* Ba5Sr2Zn (space group Pbam): r²SCAN number of interstitial electrons per formula unit 0.17
* SrF (strontium monofluoride) (space group Fddd): r²SCAN number of interstitial electrons per formula unit 0.27
* Ba5Bi2 (space group C2/c): r2SCAN+rVV10 number of interstitial electrons per formula unit 0.06
* Tb5Au2Sb (space group I4/mcm): r²SCAN number of interstitial electrons per formula unit 0.10
* Ca9Sb3N2 (space group P-3m1): r2SCAN+rVV10 number of interstitial electrons per formula unit 0.93